First-principles data

Compound; Symmetry; Case; Functional; Remark; (PF/τ)_max (300 K) [×10¹⁰ W/(m K² s)]; (PF/τ)_max (600 K) [×10¹⁰ W/(m K² s)]; (PF/τ)_max (900 K) [×10¹⁰ W/(m K² s)]
orthorhombic CaGe2O5; -; conduction electrons; HSE06 + SOC; -; 2.4; 6.6; 12
monoclinic PtGeSe4; C2/m; conduction electrons; HSE06 + SOC; -; 18; 50; 71
orthorhombic Cu2SiTe2Se; Cmc2_1; conduction electrons; r2SCAN + SOC; The undoped crystal's own electrons and holes change the coefficient by 10 μV/K or more up to 10¹⁹ per cm³ at 600 K and up to 10²⁰ at 900 K, and the second set's often at heavier doping and lower temperature too. Those values hang on the gap, and on giving electrons and holes the same relaxation time. r2SCAN usually makes a gap too narrow. HSE06 gives these bands a gap of 0.94 eV; 11; 26; 37
tetragonal Mg2Rh5GeB2; P4/mbm; hole carriers; r2SCAN + SOC; The undoped crystal's own electrons and holes change the coefficient by 10 μV/K or more up to 10²⁰ per cm³ at 300 K, up to 10²⁰ at 600 K and up to 10²¹ at 900 K, and the second set's often at heavier doping and lower temperature too. Those values hang on the overlap, and on giving electrons and holes the same relaxation time. r2SCAN can close a real gap; 7.3; 13; 18
orthorhombic K2CuNbSe4 (potassium copper niobium selenide); Fddd; conduction electrons; HSE06 + SOC; -; 8.7; 16; 19
rhombohedral Zn3InAlSe6 (zinc indium aluminum selenide); R3; conduction electrons; r2SCAN + SOC; -; 1.7; 4.5; 9.7
orthorhombic BaErCuS3 (barium erbium copper sulfide); Cmcm; hole carriers; r2SCAN + SOC; -; 8.1; 20; 29
monoclinic KAlP4O12; C2/m; hole carriers; HSE06 + SOC; The holes are so heavy that they may hop rather than move in bands, which the calculation assumes; 2.9; 3.7; 3.9